- BeCd$_2$SeTe$_2$ [Imm2, No. 44]: OFR2 unit cell volume (Z = 2) 334.5 Å³, volume per atom 27.88 Å³
- Ce$_2$Sc$_2$Si$_2$N [I4/mmm, No. 139]: DFT (PBE) cell volume (Z = 2) 291.1 Å³
- MnSnNi$_6$ [P4/mmm, No. 123]: MACE-MPA-0 (machine-learned potential) unit cell volume (16 atoms) 194.2 Å³, volume per atom 12.13 Å³
- B$_2$AsN [P-4m2, No. 115]: vdW-DF3-opt2 volume of the conventional unit cell (Z = 1) 38.50 Å³